Mn2Pt3Pd3 (P1) by PBEsol -> magnetic moment 0.00 μB/formula unit
Ga₃AlO₆ (gallium aluminum oxide) (P2/c) by HSE06 -> magnetic moment per formula unit 0.00 μB
Y₃Sc₂Ge₃ (yttrium scandium germanide) (P6₃/mcm) by r2SCAN (remark: the magnetic order is undecided) -> magnetic moment per formula unit 0.71 μB
ScNbNi₆ intermetallic (P6₃/mmc) by MS2 -> total magnetic moment 0.00 μB per formula unit
KP₃I₄ (P2₁/c) by r2SCAN+rVV10 -> total spin moment per formula unit 0.00 μB
BaTa₂V₂O₁₁ (barium tantalum vanadium oxide) (R3̄m) by r2SCAN+U -> total magnetic moment per formula unit 0.00 μB
CdCu₂O₃ (cadmium copper oxide) (P3m1) by revPBE (remark: doubtful: the smearing may have much effect on the result) -> net magnetic moment 0.00 μB per formula unit
Ag2BaGeSe4 (I222) by r2SCAN -> magnetic moment 0.00 μB per formula unit
Mn2Sn3O8 (C2/m) by WC (remark: other calculations of this phase find no net moment) -> magnetic moment per formula unit 10.00 μB
Rb₃AlO₃ (rubidium aluminum oxide) (C2/m) by r2SCAN -> magnetic moment 0.00 μB/formula unit
LiYbSb (lithium ytterbium antimonide) (Pnma) by r2SCAN+rVV10 -> total magnetization per formula unit 0.00 Bohr magnetons
Zr₃TlO (zirconium thallium oxide) (Pm3̄m) by r2SCAN -> net moment per formula unit 1.96 μB
Pd23Pt6Sb (I4/mmm) by r2SCAN -> total spin moment 8.44 μB per formula unit
TlAu₂InS₄ (thallium gold indium sulfide) (P2/m) by r2SCAN -> net moment 0.00 μB/formula unit
NaPuWO₈Se (I4̄) by r2SCAN -> magnetic moment 5.00 μB/formula unit
NpAsS (P4/nmm) by HISS (remark: another spin order may be lower) -> total magnetic moment per formula unit 3.86 μB
Rb₃YCl₆ (rubidium yttrium chloride) (R3̄c) by HSE06 -> total magnetic moment per formula unit 0.00 μB
Ni₁₄O₁₃F₂ (P3̄m1) by r2SCAN+U+rVV10 -> total spin moment 0.00 μB/formula unit
Bi₆ThO₁₂ (bismuth thorium oxide) (P1) by r2SCANh -> magnetic moment per formula unit 0.00 μB
MnFe6Al5 (Cmmm) by r2SCAN -> total magnetic moment 0.00 μB/formula unit
NaReO4 (Cmcm) by PBE -> total magnetic moment per formula unit 0.00 μB
La₂MnRu₃As₄ (lanthanum manganese ruthenium arsenide) (P4̄m2) by r2SCAN (remark: another spin order may be lower) -> total magnetization per formula unit 3.56 Bohr magnetons
bixbyite indium sesquioxide by r2SCAN -> total spin moment per formula unit 0.00 μB
B27 iron monoboride by PBE0 -> magnetic moment 2.9 μB per formula unit
NH₄ScAs₂O₇ (P2₁/c) by HSE06 -> total magnetic moment per formula unit 0.00 μB
As₂TeSe₂ (C2/m) by r2SCAN+rVV10 -> magnetic moment per formula unit 0.00 μB
InSn2S4 (C2/m) by r2SCAN+rVV10 -> magnetic moment per formula unit 0.00 μB
RbBaSb (rubidium barium antimonide) (F4̄3m) by r2SCAN+rVV10 -> net magnetic moment 0.00 μB/formula unit
BaSrCuO₃ (barium strontium copper oxide) (Pmmn) by HSE06 (remark: doubtful; another spin order may be lower) -> magnetic moment 1.00 μB/formula unit
GaAlSb₂ (gallium aluminum antimonide) (R3m) by PBEsol -> magnetic moment 0.00 μB per formula unit
Cs₂SbO₆P (Cmcm) by r2SCAN -> total magnetic moment 0.00 μB per formula unit
Zr₅Rh₃ intermetallic (P6₃/mcm) by r2SCAN -> magnetic moment 0.00 μB/formula unit